| Formula | Symmetry | Functional | Remark | Result |
|---|---|---|---|---|
| tetragonal Fr2MoOCl5 | #107 | r2SCAN+D3(BJ)-ATM | other calculations of this phase find no net moment | net moment 1.00 μB/formula unit |
| tetragonal GeSi3 | #115 | hybrid DFT (HSE06) | - | total spin moment 0.00 μB/formula unit |
| Y27GeB53 | P-6m2 | DFT (r2SCAN) | - | total spin moment 0.00 μB per formula unit |
| orthorhombic NiTa2O6 | #60 | r2SCANh | - | total spin moment 0.00 μB per formula unit |
| orthorhombic K3Ni2F8 | #38 | r2SCAN+U | the magnetic order is undecided | net moment per formula unit 0.00 μB |
| rhombohedral Bi3SbPo2Te4 | #166 | r2SCAN+rVV10 | - | magnetic moment per formula unit 0.00 μB |
| tetragonal Na2BaP2 | #139 | DFT (r2SCAN) | - | total magnetic moment per formula unit 0.00 μB |
| trigonal TlFeNpO6 | #163 | r2SCAN+U | - | magnetic moment 0.00 μB/formula unit |
| rhombohedral Si2O3Br2 | #146 | DFT (r2SCAN) | - | magnetic moment 0.00 μB/formula unit |
| tetragonal Ni4MgMnSn2 | #123 | DFT-PBE | another spin order may be lower | magnetic moment 3.96 μB/formula unit |
| tetragonal HfV2Al4 | #139 | DFT (r2SCAN) | - | total magnetic moment 0.00 μB per formula unit |
| triclinic Sr7MgRu8F48 | #1 | DFT (r2SCAN) | the magnetic order is undecided | magnetic moment 4.00 μB/formula unit |
| TlAgScBr6 | C2 | r2SCAN+rVV10 | - | net magnetic moment 0.00 μB/formula unit |
| NaC6 | R-3m | r2SCAN+rVV10 | - | net magnetic moment 0.00 μB per formula unit |
| FePtO3 | Cmmm | vdW-DF | another spin order may be lower | net magnetic moment 3.00 μB/formula unit |
| tetragonal LiMn4P3 | #119 | r2SCAN+rVV10 | - | total magnetic moment per formula unit 0.00 μB |
| orthorhombic Sc3GeS2 | #71 | DFT (r2SCAN) | - | total spin moment 0.00 μB/formula unit |
| tetragonal Sc2MgHf | #123 | DFT (r2SCAN) | - | magnetic moment 0.00 μB/formula unit |
| orthorhombic Ta2WVS8 | #25 | r2SCAN+D3(BJ) | another spin order may be lower | total magnetic moment 2.29 μB/formula unit |
| orthorhombic LaYTi2O6 | #26 | r2SCAN+U | - | net moment per formula unit 0.00 μB |
| tetragonal Hf3TaRu4 | #123 | DFT (r2SCAN) | - | magnetic moment per formula unit 0.00 μB |
| Fe2(SO4)3 | P21/c | hybrid DFT (HSE06) | the magnetic order is undecided | total magnetic moment per formula unit 0.00 μB |
| MgZnO2 | P4/mmm | DFT (r2SCAN) | - | total magnetic moment per formula unit 0.00 μB |
| bridgmanite (MgSiO3) | Pnma | DFT (r2SCAN) | - | magnetic moment 0.00 μB/formula unit |
| tetragonal U2N2Te | #139 | BEEF-vdW | - | net moment per formula unit 4.0 μB |
| hexagonal Eu2Ag6AlGa3 | #187 | DFT (r2SCAN) | another spin order may be lower | magnetic moment 14.72 μB per formula unit |
| hexagonal Hf3ZrN4 | #187 | DFT (r2SCAN) | - | magnetic moment per formula unit 0.00 μB |
| Fe2CoPt2Ni | P4mm | WC | another spin order may be lower | net moment 8.90 μB/formula unit |
| monoclinic NaOH | #14 | r2SCAN+rVV10 | - | total magnetic moment per formula unit 0.00 μB |
| monoclinic Na2Si4O9 | #5 | r2SCAN+rVV10 | - | total magnetic moment 0.00 μB/formula unit |
| monoclinic PdHfS2 | #11 | DFT (r2SCAN) | - | total magnetic moment per formula unit 0.00 μB |
| MnFe2B | Pnma | DFT-PBEsol | - | magnetic moment 3.65 μB per formula unit |